r²SCAN predicts that the (101) surface of L10 CoPt (P4/mmm) (slab: large) has a r²SCAN adsorption energy of C of 2.42 eV, a DFT-r2SCAN CH₃ adsorption energy of 0.39 eV and an E_ads(C) − E_ads(CH₃) (r²SCAN) of 2.03 eV.